Crystal	Symmetry	Method	Result
Ca2PdPt3Al4	P-4m2	r2SCAN	magnitude of C_Q(Pd) 159 MHz; maximum palladium nuclear quadrupole resonance (NQR) frequency 47.6 MHz
rhombohedral Ba3NpS6 (barium neptunium sulfide)	R-3c, #167	r2SCAN+rVV10	magnitude of C_Q(S) 2.85 MHz; maximum sulfur nuclear quadrupole resonance (NQR) frequency 1.64 MHz
tetragonal Mo-Mn compound Mo4Mn	I4/m, #87	r2SCAN	magnitude of C_Q(Mn) 0.836 MHz; maximum manganese nuclear quadrupole resonance (NQR) frequency 0.251 MHz
hexagonal MnFe6Ge (manganese iron germanide)	P-6m2, #187	r2SCAN	magnitude of C_Q(Ge) 1.41 MHz; maximum germanium nuclear quadrupole resonance (NQR) frequency 0.236 MHz